Calculated properties

Bi2NiGaO6 (R3) was studied in r2SCAN+U, where its Bader partial charge averaged over Bi sites equals 2.04 e, its Bader partial charge averaged over Ni sites equals 1.35 e, its Bader partial charge averaged over Ga sites equals 1.98 e and its Bader partial charge averaged over O sites equals -1.24 e.

Neutral interstitial C in tetragonal La3ScSn12 (P4/mmm) (32-atom simulation cell, with respect to the elemental phases) was studied in AM05 (remark: doubtful: it includes the strain energy of another functional's geometry), where its ΔE_f equals 2.18 eV.

The (0 0 1) surface plane of tetragonal ErMn2Si2 (I4/mmm) (slab: large) was studied in learned potential, on a structure that it relaxed and DFT didn't, where its E_ads(N) from an ML potential on its own relaxed geometry without DFT relaxation equals -1.80 eV, its E_ads(O) from an ML potential on its own relaxed geometry without DFT relaxation equals -1.93 eV and its ΔE_N* − ΔE_O* (ML potential, geometry relaxed by the same potential and not by DFT) equals 0.123 eV.

Within DFT-r2SCAN, tetragonal Y2PdCu3Al4 (P-4m2) is found to have an unscreened Drude plasma energy of 5.57 eV, a smallest principal Drude plasma energy ħω_p of 4.71 eV, an energy of the lowest-lying plasmon of 14.09 eV, a localized surface plasmon resonance quality factor −ε_1/ε_2 at 633 nm of 1.0, an absorptance averaged over the solar spectrum in the opaque limit of 33 % and a luminous transmittance of a 10 nm thick film of 46 %.

Within r2SCAN+rVV10, rock-salt TlCl is found to have an electron effective mass for density of states calculations of 0.87 m₀, a N_c at 300 K of 2e+19 cm⁻³, a gap to the next-higher conduction band of 2.49 eV, a hole effective mass of 0.47 m₀, a m*_DOS,h of 1.1 m₀ and an effective valence band density of states (300 K) of 3e+19 cm⁻³. When TlCl (CsCl structure, Pm-3m) is measured, the hole mass is 0.98 m_e (along perpendicular, polaron mass, X point).

Within DFT-r2SCAN, tetragonal DyNi2P2 (I4/mmm) (remark: metallic, and in good metals electrons carry most of the heat) is found to have a B/G of 1.72, a longitudinal sound velocity of 5.88 km/s, a shear wave velocity of 3.37 km/s, a Debye velocity of 3.74 km/s, a θ_D of 464 K and a minimal lattice thermal conductivity (k_min) of 1.2 W/m·K.

Within DFT-r2SCAN, tetragonal ZrNiBC (P4/nmm) is found to have a Drude plasma frequency in the a direction of 4.2 eV and a ħω_p,c of 5.6 eV.

monoclinic SrZrGe2O7 (C2) was studied in DFT-HSE06, where its computed electronic band gap equals 5.81 eV.

Within DFT-HSE06, monoclinic Ag2ZnCdInGa (Pm) (superlattice period 1 + 1) is found to have a computed electronic band gap of 0.00 eV.

Within SevenNet-l3i5 (machine-learned potential), hexagonal BaCaOS (P6_3mc) (remark: without LO-TO splitting) is found to have a highest optical phonon frequency at Γ of 548 cm^-1.

Within DFT-r2SCAN, triclinic In3TaO7 (P-1) is found to have an average QTAIM atomic volume of In of 12.0 Å³, an average QTAIM atomic volume of Ta of 8.9 Å³ and an average QTAIM atomic volume of O of 13.0 Å³.

Within DFT-r2SCAN, rhombohedral Sc3Ir4Sn (R-3m) is found to have an electronic DOS at the Fermi energy of 0.39 per eV per atom.

cubic K2NpTiO6 (Fm-3m) was studied in DFT-r2SCAN, where its closest Ti–O contact distance equals 1.98 Å, its closest Np–O contact distance equals 2.07 Å and its closest K–O contact distance equals 2.86 Å.

Within r2SCAN+rVV10, rhombohedral MgGa2Te2Se2 (R-3m) is found to have a theoretical density of 4.97 g/cm3, a formation energy with respect to competing phases of -15 meV per atom and a cohesive energy of 3.40 eV/atom.

tetragonal Sc5HfZn4 (P4/mmm) was studied in DFT-r2SCAN, where its atomic volume equals 19.4 Å3/atom.

orthorhombic Ta3W2Cr (Cmmm) was studied in DFT-r2SCAN, where its DOS at E_F with SOC equals 0.74 per eV per atom and its E_coh (SOC) equals 6.89 eV/atom.